Simulation summary

Task: estimate the DFT-r2SCAN result for Ca2Pt2Sn (Immm, no. 71).
Answer: interband imaginary permittivity ε″ at 0.5 eV 27, interband imaginary permittivity ε″ at 0.75 eV 22, interband imaginary permittivity ε″ at 1 eV 27, interband imaginary permittivity ε″ at 1.25 eV 23, interband imaginary permittivity ε″ at 1.5 eV 13 and interband imaginary permittivity ε″ at 2 eV 8.0

Task: estimate the DFT-r2SCAN result for La12Ni6Sb (Im-3, no. 204).
Answer: interband imaginary permittivity ε″ at 3 eV 13 and interband imaginary permittivity ε″ at 5 eV 5.8

Q: What does DFT-r2SCAN give for BaAu (Fm-3m, no. 225)?
A: The interband imaginary permittivity ε″ at 3 eV is 0.09 and the interband imaginary permittivity ε″ at 5 eV is 6.6.

Q: What does DFT-r2SCAN give for VPd4Pt4 (I4/mmm, no. 139)?
A: The interband imaginary permittivity ε″ at 0.5 eV is 107, the interband imaginary permittivity ε″ at 0.75 eV is 86, the interband imaginary permittivity ε″ at 1 eV is 96, the interband imaginary permittivity ε″ at 1.25 eV is 73, the interband imaginary permittivity ε″ at 1.5 eV is 56 and the interband imaginary permittivity ε″ at 2 eV is 30.